Task: estimate the DFT (r2SCAN) result for ScCu2 [I4/mmm].
Answer: centroid of the Sc-projected phonon DOS 223 cm⁻¹ and centroid of the Cu-projected phonon DOS 132 cm⁻¹

Task: estimate the DFT (r2SCAN) result for HfPtIn [P-62c].
Answer: Pt–In nearest-neighbor distance 2.70 angstrom and Hf–Pt nearest-neighbor distance 2.85 angstrom

Task: estimate the DFT (r2SCAN) result for Mg2CuAg [Fm-3m].
Answer: Mg–Ag nearest-neighbor distance 2.79 angstrom and Mg–Cu nearest-neighbor distance 2.79 angstrom

Task: estimate the r2SCAN+rVV10 shifted to the HSE06 gap result for CaSb2S4 [C2].
Answer: calculated absorption edge offset above Eg 0.53 eV, direct-transition absorption onset at α = 10 × 10⁴ cm⁻¹ 3.09 eV, direct-transition absorption coefficient α(589 nm) 0.00 per μm and ideal solar cell efficiency for a 0.5 μm thick absorber with direct absorption only 9.9 %

Task: estimate the DD-RSH-CAM result for the Hf(i) defect in α-NaFeO2-type SrHfN2 [R-3m] (remark: further charges may be stable).
Answer: donor level (+1/0) above Ev 1.27 eV and donor ionization energy (+1/0) 0.00 eV

Q: What does DFT (r2SCAN) give for Ca3GeSi2O9 [P-1]?
A: The low-frequency dielectric constant is 7.3.

Task: estimate the DFT (r2SCAN) result for MnCoGa2 [P4/mmm].
Answer: per-atom electron population of the occupied Ga(4p) states 2.4 and band center ε_4p − EF of occupied Ga states -4.25 eV

Task: estimate the r2SCAN+rVV10 result for Sr2Sn2AsP [P4mm].
Answer: average partial charge on strontium by Bader partitioning 1.44 e, average partial charge on tin by Bader partitioning 0.05 e, average partial charge on arsenic by Bader partitioning -1.45 e and average partial charge on phosphorus by Bader partitioning -1.52 e

Q: What does r2SCAN+SOC give for KTlHgS2 [P2/c]?
A: The band gap Eg including spin-orbit coupling (r2SCAN) is 1.63 eV.

Q: What does r2SCAN and r2SCAN+rVV10 give for YSb3S6 [P21/m]?
A: The high-frequency relative permittivity is 8.96, the ionic contribution to the dielectric constant is 27.0, the refractive index is 2.99, the birefringence is 0.440, the normal-incidence reflectivity from ε∞ is 0.249 and the electronic polarisability is 42.3 Å³ per formula unit.

Task: estimate the r2SCAN+rVV10 result for BiCu4O3 [P-1].
Answer: ρ_calc 7.97 g/cm3, energy relative to the most stable decomposition products 82 meV per atom, cohesive energy 4.10 eV per atom and DOS at the Fermi level 0.04 per eV per atom

Q: What does DFT (r2SCAN) give for the BaGeTeO6(0001) surface [P-6c2] (terminated by half a layer of Ba over 3 O)?
A: The occupied surface-state energy referenced to the valence band top is 0.12 eV and the mean in-plane tensile surface stress is -0.6 N/m.

Q: What does DFT-PBEsol give for SrCoSn2Ge [I4mm]?
A: The B0 is 73 GPa.

Q: What does hybrid DFT (HSE06) give for NaZnHP2O7 [P-1]?
A: The calculated smallest direct band-gap energy Eg,dir is 6.91 eV and the calculated SOC-corrected band gap is 6.80 eV.

Task: estimate the DFT (r2SCAN) result for CaPd4Ga8 [I4/mmm].
Answer: Ca 3d partial density of states at the Fermi level per eV per Ca atom 0.45, Pd 4d partial density of states at the Fermi level per eV per Pd atom 0.21, Ga 4s partial density of states at the Fermi level per eV per Ga atom 0.078 and Ga 4p partial density of states at the Fermi level per eV per Ga atom 0.24

Task: estimate the r2SCAN+SOC result for holes in Bi2Sn3Se6 [R-3m] (remark: The undoped crystal's own electrons and holes change the coefficient by 10 μV/K or more up to 10¹⁹ per cm³ at 300 K, up to 10²⁰ at 600 K and up to 10²⁰ at 900 K, and the second set's often at heavier doping and lower temperature too. Those values hang on the overlap, and on giving electrons and holes the same relaxation time. r2SCAN can close a real gap. HSE06 gives these bands a gap of 0.06 eV).
Answer: Seebeck coefficient at 300 K and a carrier concentration of 1e+18 cm⁻³ 110 μV/K, Seebeck coefficient at 300 K and a carrier concentration of 1e+19 cm⁻³ 135 μV/K, Seebeck coefficient at 300 K and a carrier concentration of 1e+20 cm⁻³ 137 μV/K and Seebeck coefficient at 300 K and a carrier concentration of 1e+21 cm⁻³ 31 μV/K

Task: estimate the r2SCAN+rVV10 result for La4Bi2O [I4/mmm].
Answer: reflectance at 450 nm 33 %, reflectance at 550 nm 36 %, reflectance at 633 nm 36 % and reflectance at 650 nm 36 %

Task: estimate the r2SCAN+rVV10 result for CsRbSnSe2S [C2/m].
Answer: formation energy relative to the convex hull 0.0 meV per atom, cohesive energy 3.37 eV per atom, ρ_calc 4.01 g/cm3 and SOC-corrected formation energy -1.107 eV per atom

Task: estimate the r2SCAN+rVV10 result for monolayer h-BN on As(0001).
Answer: unrelaxed work of adhesion 0.238 J m-2, interfacial spacing 3.619 angstrom, contact work function 4.381 eV and change in vacuum level upon adsorption of the 2D material -0.172 eV

Task: estimate the DFT (r2SCAN) result for NbP2O7 [Pca2_1].
Answer: calculated band gap Eg 0.41 eV

Task: estimate the DFT (r2SCAN) result for HfZrNb2Ge2 [I4mm].
Answer: stiffness coefficient c11 201 GPa, stiffness coefficient c12 165 GPa, stiffness coefficient c13 87.5 GPa, stiffness coefficient c33 311 GPa, stiffness coefficient c44 81.9 GPa and stiffness coefficient c66 139 GPa

Task: estimate the RS-DDH result for CaLuCuS3 [Cmcm].
Answer: calculated minimum direct band gap 2.540 eV

Q: What does DFT (r2SCAN) give for Cs3Li2GaMo4O16 [I-42d]?
A: The magnitude of e²qQ/h at the Ga site is 4.13 MHz, the highest pure quadrupole resonance frequency of gallium is 2.06 MHz, the electric field gradient Vzz at Mo is 2.21 ×10²¹ V/m², the EFG asymmetry parameter η at the Mo site is 0.70, the magnitude of e²qQ/h at the Mo site is 1.17 MHz and the highest pure quadrupole resonance frequency of molybdenum is 0.326 MHz.

Q: What does DFT (r2SCAN) give for BaTi(PO4)2 [P-3m1]?
A: The formation energy relative to the convex hull is 18 meV per atom, the cohesive energy is 5.97 eV per atom and the ρ_calc is 3.68 g/cm3.